{"compound": "Zn2Pd9Nb", "space_group": "P4/mmm", "method": "DFT-r2SCAN", "niobium 4d occupation number per atom": 3.9, "niobium 4d band centre (filled states only, Fermi level at zero) [eV]": -3.25, "palladium 4d occupation number per atom": 9.3, "palladium 4d band centre (filled states only, Fermi level at zero) [eV]": -2.80, "zinc 3d occupation number per atom": 10, "zinc 3d band centre (filled states only, Fermi level at zero) [eV]": -6.87}
{"compound": "NiLiK2Cl6", "space_group": "R-3m", "method": "r²SCAN+U", "potassium 3p occupation number per atom": 6.0, "potassium 3p band centre (filled states only, Fermi level at zero) [eV]": -11.78, "nickel 3d occupation number per atom": 8.2, "nickel 3d band centre (filled states only, Fermi level at zero) [eV]": -3.37, "chlorine 3p occupation number per atom": 5.6, "chlorine 3p band centre (filled states only, Fermi level at zero) [eV]": -1.68}
{"compound": "HfLiKTe3", "space_group": "P21/m", "method": "r²SCAN+rVV10", "potassium 3p occupation number per atom": 6.0, "occupied K 3p band centre relative to the VBM [eV]": -14.17, "hafnium 5d occupation number per atom": 2.7, "tellurium 5s occupation number per atom": 1.8, "occupied Te 5s band centre relative to the VBM [eV]": -10.60, "tellurium 5p occupation number per atom": 4.8}
{"compound": "Ga2Pd9Sr", "space_group": "I41/amd", "method": "DFT-r2SCAN", "palladium 4d occupation number per atom": 9.4, "palladium 4d band centre (filled states only, Fermi level at zero) [eV]": -2.62, "gallium 4s occupation number per atom": 1.2, "gallium 4s band centre (filled states only, Fermi level at zero) [eV]": -7.18, "gallium 4p occupation number per atom": 2.0, "gallium 4p band centre (filled states only, Fermi level at zero) [eV]": -3.80}
{"compound": "La3GeTe2", "space_group": "Immm", "method": "r²SCAN+rVV10", "lanthanum 5d occupation number per atom": 2.1, "lanthanum 4f occupation number per atom": 0.2, "lanthanum 4f band centre (filled states only, Fermi level at zero) [eV]": -2.01, "germanium 4s occupation number per atom": 1.4, "germanium 4s band centre (filled states only, Fermi level at zero) [eV]": -7.70, "germanium 4p occupation number per atom": 3.1}
{"compound": "Ga2NiY6", "space_group": "P-62m", "method": "DFT-r2SCAN", "gallium 4p occupation number per atom": 2.5, "gallium 4p band centre (filled states only, Fermi level at zero) [eV]": -1.43}
{"compound": "AuLaCaSe3", "space_group": "P21/m", "method": "r²SCAN+rVV10", "lanthanum 5d occupation number per atom": 1.9, "lanthanum 4f occupation number per atom": 0.2, "occupied La 4f band centre relative to the VBM [eV]": -1.91, "gold 5d occupation number per atom": 9.6, "occupied Au 5d band centre relative to the VBM [eV]": -4.14, "selenium 4p occupation number per atom": 4.8}
{"compound": "Lu7Te", "space_group": "Cmcm", "method": "DFT-r2SCAN", "lutetium 5d occupation number per atom": 2.1, "lutetium 5d band centre (filled states only, Fermi level at zero) [eV]": -1.28, "lutetium 4f occupation number per atom": 14, "lutetium 4f band centre (filled states only, Fermi level at zero) [eV]": -5.07, "tellurium 5s occupation number per atom": 1.6, "tellurium 5s band centre (filled states only, Fermi level at zero) [eV]": -12.64}
{"compound": "Al3Ni4Sc", "space_group": "R-3m", "method": "DFT-r2SCAN", "scandium 3d occupation number per atom": 2.0, "scandium 3d band centre (filled states only, Fermi level at zero) [eV]": -2.80, "nickel 3d occupation number per atom": 8.9, "nickel 3d band centre (filled states only, Fermi level at zero) [eV]": -2.32, "aluminum 3p occupation number per atom": 2.5, "aluminum 3p band centre (filled states only, Fermi level at zero) [eV]": -4.04}
{"compound": "TaSe4", "space_group": "P4/mcc", "method": "DFT-r2SCAN", "tantalum 5d occupation number per atom": 3.9, "selenium 4p occupation number per atom": 4.2, "selenium 4p band centre (filled states only, Fermi level at zero) [eV]": -3.86}
{"compound": "Rh4Y2Ge3", "space_group": "Cmce", "method": "DFT-r2SCAN", "yttrium 4d occupation number per atom": 2.0, "yttrium 4d band centre (filled states only, Fermi level at zero) [eV]": -2.88, "rhodium 4d occupation number per atom": 8.4, "rhodium 4d band centre (filled states only, Fermi level at zero) [eV]": -2.83, "germanium 4s occupation number per atom": 1.3, "germanium 4s band centre (filled states only, Fermi level at zero) [eV]": -9.57}
{"compound": "MoV2S6", "space_group": "C2/m", "method": "r²SCAN+rVV10", "vanadium 3d occupation number per atom": 3.8, "vanadium 3d band centre (filled states only, Fermi level at zero) [eV]": -2.81, "molybdenum 4d occupation number per atom": 5.2, "molybdenum 4d band centre (filled states only, Fermi level at zero) [eV]": -3.38, "sulfur 3p occupation number per atom": 4.4, "sulfur 3p band centre (filled states only, Fermi level at zero) [eV]": -3.47}
{"compound": "C8H6O3W", "space_group": "P21/c", "method": "r²SCAN+rVV10", "tungsten 5d occupation number per atom": 4.8, "occupied W 5d band centre relative to the VBM [eV]": -2.33, "hydrogen 1s occupation number per atom": 0.7, "occupied H 1s band centre relative to the VBM [eV]": -5.82, "carbon 2p occupation number per atom": 2.6, "occupied C 2p band centre relative to the VBM [eV]": -5.07}
{"compound": "Bi2In5Mg12", "space_group": "C2/m", "method": "DFT-r2SCAN", "indium 5s occupation number per atom": 1.6, "indium 5s band centre (filled states only, Fermi level at zero) [eV]": -5.37, "indium 5p occupation number per atom": 3.1, "indium 5p band centre (filled states only, Fermi level at zero) [eV]": -2.54, "bismuth 6s occupation number per atom": 1.9, "bismuth 6s band centre (filled states only, Fermi level at zero) [eV]": -11.20}
{"compound": "CrFe14Ir", "space_group": "Cmmm", "method": "DFT-r2SCAN", "chromium 3d occupation number per atom": 5.0, "chromium 3d band centre (filled states only, Fermi level at zero) [eV]": -3.24, "iron 3d occupation number per atom": 6.7, "iron 3d band centre (filled states only, Fermi level at zero) [eV]": -2.54, "iridium 5d occupation number per atom": 8.1, "iridium 5d band centre (filled states only, Fermi level at zero) [eV]": -3.67}
{"compound": "YV6Sn4Ge2", "space_group": "P6/mmm", "method": "DFT-r2SCAN", "tin 5p occupation number per atom": 2.9, "tin 5p band centre (filled states only, Fermi level at zero) [eV]": -3.06, "germanium 4s occupation number per atom": 1.4, "germanium 4s band centre (filled states only, Fermi level at zero) [eV]": -9.06, "germanium 4p occupation number per atom": 3.1, "germanium 4p band centre (filled states only, Fermi level at zero) [eV]": -3.12}
{"compound": "Zn3Mg2Sc", "space_group": "P4/mmm", "method": "DFT-r2SCAN", "scandium 3d occupation number per atom": 2.3, "scandium 3d band centre (filled states only, Fermi level at zero) [eV]": -1.54, "zinc 3d occupation number per atom": 10, "zinc 3d band centre (filled states only, Fermi level at zero) [eV]": -7.54}
{"compound": "ScRu3Ga4", "space_group": "Pmma", "method": "DFT-r2SCAN", "scandium 3d occupation number per atom": 1.9, "scandium 3d band centre (filled states only, Fermi level at zero) [eV]": -2.57, "ruthenium 4d occupation number per atom": 7.5, "ruthenium 4d band centre (filled states only, Fermi level at zero) [eV]": -2.38, "gallium 4s occupation number per atom": 1.0, "gallium 4s band centre (filled states only, Fermi level at zero) [eV]": -7.53}
{"compound": "La3PtBi", "space_group": "Cmcm", "method": "r²SCAN+rVV10", "bismuth 6s occupation number per atom": 1.6, "bismuth 6s band centre (filled states only, Fermi level at zero) [eV]": -10.76, "bismuth 6p occupation number per atom": 3.6, "bismuth 6p band centre (filled states only, Fermi level at zero) [eV]": -2.29}
{"compound": "ZnNi8Ca3", "space_group": "R3m", "method": "DFT-r2SCAN", "nickel 3d occupation number per atom": 9.0, "nickel 3d band centre (filled states only, Fermi level at zero) [eV]": -1.69, "zinc 3d occupation number per atom": 10, "zinc 3d band centre (filled states only, Fermi level at zero) [eV]": -7.19}
{"compound": "TiCu2F8", "space_group": "C2/m", "method": "r²SCAN+U", "copper 3d occupation number per atom": 9.1, "occupied Cu 3d band centre relative to the VBM [eV]": -2.98, "titanium 3d occupation number per atom": 1.7, "occupied Ti 3d band centre relative to the VBM [eV]": -4.46, "fluorine 2p occupation number per atom": 5.6, "occupied F 2p band centre relative to the VBM [eV]": -3.23}
{"compound": "Mg4LaSr3", "space_group": "P4/mmm", "method": "DFT-r2SCAN", "lanthanum 5d occupation number per atom": 2.9, "lanthanum 5d band centre (filled states only, Fermi level at zero) [eV]": -1.10, "lanthanum 4f occupation number per atom": 0.1, "lanthanum 4f band centre (filled states only, Fermi level at zero) [eV]": -0.53}
{"compound": "MnAg3F8", "space_group": "C222", "method": "r²SCAN+U", "silver 4d occupation number per atom": 9.7, "silver 4d band centre (filled states only, Fermi level at zero) [eV]": -1.88, "manganese 3d occupation number per atom": 4.6, "manganese 3d band centre (filled states only, Fermi level at zero) [eV]": -5.72, "fluorine 2p occupation number per atom": 5.6, "fluorine 2p band centre (filled states only, Fermi level at zero) [eV]": -4.45}
{"compound": "ZnLiK2F6", "space_group": "Fm-3m", "method": "DFT-r2SCAN", "potassium 3p occupation number per atom": 6.0, "potassium 3p band centre (filled states only, Fermi level at zero) [eV]": -9.64, "zinc 3d occupation number per atom": 9.7, "zinc 3d band centre (filled states only, Fermi level at zero) [eV]": -4.59, "fluorine 2p occupation number per atom": 5.7, "fluorine 2p band centre (filled states only, Fermi level at zero) [eV]": -1.78}